Q: What does r2SCAN+rVV10 give for AsCs5P4S12 (P42/m)?
A: The modulus of rigidity is 8.2 GPa, the Young's modulus is 20.6 GPa, the negative ratio of transverse to axial strain is 0.26, the theoretical density is 3.18 g/cm3, the K is 13.7 GPa and the universal anisotropy index A^U is 0.51.

Task: estimate the r2SCAN meta-GGA result for Al3B4N7 (R3m).
Answer: atomic volume 8 Å³ per atom

Task: estimate the r2SCAN+rVV10 result for C14 Mn2Nb.
Answer: energy required to separate the solid into free neutral atoms 4.63 eV atom⁻¹

Q: What does r2SCAN meta-GGA give for a (110) slab of γ′-Co3Ti (outermost layer half a layer of Co, subsurface TiCo)?
A: The average surface stress (f_xx + f_yy)/2 (positive in tension) is 1.1 N/m.

Q: What does HSE06 hybrid DFT give for neutral interstitial carbon in AlY4Zn3 (Pmmm) (32-atom cell)?
A: The electronic DOS in a window of about ±0.4 eV centered on the Fermi energy is 0.580 states/eV per atom.

Task: estimate the r2SCAN meta-GGA result for YAsO4 (yttrium arsenate) (P21/c).
Answer: computed min. direct gap 4.95 eV

Task: estimate the r2SCAN+rVV10 result for ErNa2Te4Y (P2/m) (remark: 4f levels left out).
Answer: computed min. direct gap 1.47 eV, computed energy gap including spin-orbit interaction 1.16 eV and computed spin-orbit-corrected direct band-gap energy 1.16 eV

Q: What does DFT (PBEsol) give for Al4Fe3Mn2 (P-3m1)?
A: The B_0 is 161 GPa.

Task: estimate the HSE12 result for AuGaHf (F-43m).
Answer: atomic volume 20 Å³ per atom

Q: What does r2SCAN+rVV10 give for Ta15NbW16O87Te (R3m)?
A: The E_f is -2.6 eV atom⁻¹.

Q: What does r2SCAN meta-GGA give for C4Ca3Rh (C2/m)?
A: The λ at the reflectance dip is 560 nm and the R at the reflectance dip is 27 %.

Task: estimate the r2SCAN meta-GGA result for YCuSeS (P3m1).
Answer: mean phonon frequency ⟨ω⟩ for Y atoms 140 cm-1, mean phonon frequency ⟨ω⟩ for Cu atoms 110 cm-1, mean phonon frequency ⟨ω⟩ for Se atoms 154 cm-1 and mean phonon frequency ⟨ω⟩ for S atoms 245 cm-1

Task: estimate the HSE06 hybrid DFT result for CdMn3Se2Te2 (R3m) (at 1 GPa) (remark: not the ground state).
Answer: largest atomic spin magnetic moment 4.657 Bohr magnetons

Task: estimate the r2SCAN meta-GGA result for Ag2CuO4Pt (P2/m).
Answer: electron band mass 0.73 m0

Task: estimate the r2SCAN+rVV10 result for a-(Y2O3)0.538(ZrO2)0.292(SiO2)0.169 (remark: a learned potential made the glass).
Answer: density (d) 5.102 g/cm3, Young's modulus 126.262 GPa, average cation coordination number 6.225, average nearest-neighbor bond length 2.234 angstrom and E_form -3.745 eV atom⁻¹

Q: What does r2SCAN meta-GGA give for Cu3AlSe4 (I-42m)?
A: The copper 3d occupation number per atom is 9.6, the band center ε_3d − E_F of occupied Cu states is -2.29 eV, the aluminum 3p occupation number per atom is 1.7, the selenium 4p occupation number per atom is 4.7 and the band center ε_4p − E_F of occupied Se states is -3.31 eV.